Calculated properties

1. NbCdI4 (#12): vdW-DF3-opt1 unit cell volume 397.3 Å³, number of atoms in the cell 12
2. CoPd7 (#225): DFT-PBEsol conventional cell volume 453.8 Å³, number of formula units Z 4
3. GdCuPb (#194): PET-OMat-S (machine-learned potential) unit cell volume 139.9 Å³, number of atoms in the cell 6
4. Ti3Sn (#221): revPBE cell volume 73.64 Å³, number of atoms in the cell 4
5. SrRu2As2 (I4/mmm): DFT-r2SCAN cell volume V 198.6 Å³, number of formula units Z 2, volume per atom 19.86 Å³
6. Y6GeTe5 (P-3m1): r2SCAN+D4 conventional cell volume (12 atoms) 342.5 Å³
7. CrPt2 (#71): SevenNet-0 (machine-learned potential) (remark: not the ground state; doubtful: it relaxed to a cell whose proportions differ from the given one's by over 8%) volume of the unit cell 86.15 Å³, number of atoms in the cell 6, volume per atom 14.36 Å³
8. SrV4O9 (P4/n): r2SCAN+U unit cell volume (Z = 2) 371.3 Å³
9. HfVSe4 (#123): DFT-PBE volume of the conventional unit cell (Z = 1) 131.7 Å³
10. NaAg2PS4 (#82): DFT (LDA) volume of the unit cell 338.3 Å³, number of atoms in the cell 16
11. InGa3Al2P6 (#1): PET-OMAD-S (machine-learned potential) unit cell volume (Z = 1) 252.5 Å³
12. Ni3Be (I4/mmm): DFT-r2SCAN unit-cell volume (8 atoms) 78.64 Å³, volume per atom 9.830 Å³
13. Tl2TeS4 (#12): rev-vdW-DF2 unit cell volume 370.9 Å³, number of atoms in the cell 14
14. Mg4TeSe3 (#215): r2SCAN+rVV10 cell volume V 222.1 Å³, number of formula units Z 1
15. Cs2TiSe3 (#12): DFT-PBE cell volume V 980.6 Å³, number of atoms in the cell 24
16. Ti3NbAl6Pt6 (#25): r2SCAN+D3(BJ) cell volume V 241.5 Å³, number of formula units Z 1
17. AuLi3Se2 (#67): PET-OMat-S (machine-learned potential) cell volume V (24 atoms) 628.0 Å³
18. GaAl2N3 (P63mc): r2SCAN-L cell volume V 129.0 Å³, number of atoms in the cell 12
19. half-Heusler MgPtSb: DFT-r2SCAN cell volume V (Z = 4) 249.2 Å³, volume per atom 20.77 Å³
20. HgReCl6 (#163): r2SCAN+rVV10 unit-cell volume 422.9 Å³, number of formula units Z 2
21. Fe3As (#194): DFT-HSE06 cell volume V (8 atoms) 104.8 Å³
22. Sc3Co2Ag3 (#189): SevenNet-l3i5 (machine-learned potential) conventional cell volume 140.8 Å³, number of atoms in the cell 8, volume per atom 17.60 Å³
23. KV(CO3)(PO4) (P21): r2SCAN+U unit cell volume (22 atoms) 288.9 Å³
24. Gd7BiNi8O16 (#12): DFT-HSE06 unit cell volume (64 atoms) 1039 Å³